DFT results

[r²SCAN] O5 Pa1 Ti1 Tl1 (No. 15): electron mass (at 3° from [101]) = 20 m_e, electron mass (at 2° from [10−1]) = 32 m_e
[r²SCAN] N1 P1 Sr2 Zn1 (No. 11): electron mass (at 18° from [101]) = 0.63 m_e, electron mass (along b) = 0.69 m_e, electron mass (at 5° from [10−1]) = 1.9 m_e
[r²SCAN+rVV10] Ba1 K1 Np1 S4 (No. 107): electron mass (in the ab plane) = 3.7 m_e, electron mass (along c) = 37 m_e
[r²SCAN] Li1 O6 Te1 V1 (No. 163): electron mass (in the ab plane) = 0.77 m_e, electron mass (along c) = 24 m_e
[r²SCAN+rVV10] C₇H₅Cl₂NO (No. 9): electron mass (along b) = 2.8 m_e, electron mass (at 2° from the normal to the bc plane) = 8.1 m_e, electron mass (at 2° from c) = 20 m_e
[r²SCAN] K2 O8 P2 Zr1 (No. 147): electron mass (in the ab plane) = 4.8 m_e
[r²SCAN] Ba1 F8 Pb1 Sr2 (No. 139): electron mass (in the ab plane) = 1.0 m_e, electron mass (along c) = 20 m_e
[r²SCAN+rVV10] 2H-WTe₂ (No. 194): electron mass (in the ab plane) = 0.45 m_e, electron mass (along c) = 0.49 m_e
[r²SCAN] F1 Ho1 O1 (No. 166): electron mass (in the ab plane) = 0.90 m_e
[r²SCAN+rVV10] C₁₂H₈N₄NiO₂ (No. 14): electron mass (along b) = 2.8 m_e, electron mass (at 2° from the normal to the ab plane) = 3.4 m_e, electron mass (at 2° from a) = 31 m_e
[r²SCAN] Ca1 Ge1 H2 O4 (No. 9): electron mass (at 10° from [101]) = 0.45 m_e, electron mass (across that direction) = 0.46 m_e
[r²SCAN+rVV10] Br2 Sn1 (No. 176): electron mass (in the ab plane) = 1.0 m_e, electron mass (along c) = 0.39 m_e
[r²SCAN+rVV10] C14H14Cl2N4Pb (P2/c): electron mass (along b) = 6.5 m_e, electron mass (at 11° from a) = 48 m_e
[r²SCAN] 3R-AgGaO₂: electron mass (in the ab plane) = 0.48 m_e, electron mass (along c) = 0.24 m_e
[r²SCAN+U] Bi6 Co1 O16 S2 (No. 5): electron mass (normal to the ab plane) = 0.47 m_e, electron mass (along b) = 0.50 m_e, electron mass (along a) = 4.5 m_e
[r²SCAN] Ag1 Mo1 O6 Ta1 (No. 163): electron mass (in the ab plane) = 1.6 m_e, electron mass (along c) = 2.7 m_e
[r²SCAN+rVV10] HgAs (R-3m): electron mass (in the ab plane) = 0.17 m_e, electron mass (along c) = 0.26 m_e
[r²SCAN+rVV10] C6H12CuN6O10 (P-1): electron mass (at 6° from a) = 31 m_e
[r²SCAN+rVV10] As1 In1 S3 (No. 36): electron mass (along a) = 0.17 m_e, electron mass (along b) = 1.1 m_e, electron mass (along c) = 1.8 m_e
[r²SCAN] Ba5 O14 P3 (No. 176): electron mass (along c) = 24 m_e
[r²SCAN] LiZnPdF6 (P42nm): electron mass (in the ab plane) = 1.7 m_e, electron mass (along c) = 17 m_e
[r²SCAN+U] Ba1 Cr1 O3 (No. 20): electron mass (along a) = 14 m_e
[r²SCAN+U+rVV10] KLi2TiCl6 (P-1): electron mass (at 14° from the normal to the bc plane) = 5.8 m_e, electron mass (at 5° from b) = 6.0 m_e
[r²SCAN] Ca2RhVO6 (P21/c): electron mass (along b) = 0.59 m_e, electron mass (at 3° from a) = 0.61 m_e, electron mass (at 3° from the normal to the ab plane) = 0.73 m_e
[r²SCAN+U] ZnGe2VO6 (P21/c): electron mass (at 6° from c) = 0.38 m_e, electron mass (at 6° from the normal to the bc plane) = 0.45 m_e, electron mass (along b) = 0.47 m_e
[r²SCAN+U] Ra2NiF6 (I4/mmm): electron mass (in the ab plane) = 4.7 m_e
[r²SCAN+rVV10] Sr4NpN4 (C2/m): electron mass (at 6° from a) = 0.62 m_e, electron mass (along b) = 0.74 m_e, electron mass (at 6° from the normal to the ab plane) = 2.4 m_e
[r²SCAN] F5 In1 Li1 Rb1 (No. 15): electron mass (at 2° from c) = 0.61 m_e, electron mass (at 2° from the normal to the bc plane) = 0.72 m_e, electron mass (along b) = 0.73 m_e
[r²SCAN+U] Co1 O5 Pd1 Sr2 (No. 36): electron mass (along a) = 0.67 m_e, electron mass (along c) = 1.1 m_e, electron mass (along b) = 42 m_e
[r²SCAN+rVV10] Br6 Na2 Pa1 (No. 163): electron mass (along c) = 42 m_e
[r²SCAN+rVV10] C₁₁H₉Br₃Cu₂N₂O₂ (No. 2): electron mass (at 3° from b) = 5.5 m_e, electron mass (at 6° from the normal to the bc plane) = 12 m_e, electron mass (at 16° from c) = 39 m_e
[r²SCAN] Ba2 O6 Sr1 Te1 (No. 148): electron mass (in the ab plane) = 0.50 m_e, electron mass (along c) = 0.49 m_e